Simulation summary

## gamma-AlTi in P4/mmm, under uniaxial strain of +2% in the [110] direction
DFT-r2SCAN results
average DOS within approximately ±0.2 eV of the Fermi level: 0.798 states/eV per atom
mean Fermi velocity ⟨v_F⟩: 4.091 10⁵ m/s
direction-averaged Drude plasma frequency: 5.002 eV
(ρλ)_avg over directions: 8.994 10⁻¹⁶ Ω m²
energy relative to the unstrained structure: 2.913 meV/atom
tension-positive uniaxial stress: 2.785 GPa

## rock-salt ScAs in Fm-3m
DFT-r2SCAN results
average DOS within approximately ±0.2 eV of the Fermi level: 0.108 states/eV per atom
direction-averaged Drude plasma frequency: 2.598 eV
(ρλ)_avg over directions: 52.50 10⁻¹⁶ Ω m²

## Nb2C in P-3m1, P = 3 GPa
DFT (LDA) results
average DOS within approximately ±0.2 eV of the Fermi level: 0.512 states/eV per atom
mean Fermi velocity ⟨v_F⟩: 3.131 10⁵ m/s

## TiNi2Zr in Fm-3m, on the lattice of TiNi2Al
DFT-r2SCAN results
average DOS within approximately ±0.2 eV of the Fermi level: 1.062 states/eV per atom
mean Fermi velocity ⟨v_F⟩: 3.698 10⁵ m/s
largest local spin magnetic moment μ_spin: 0.000 Bohr magnetons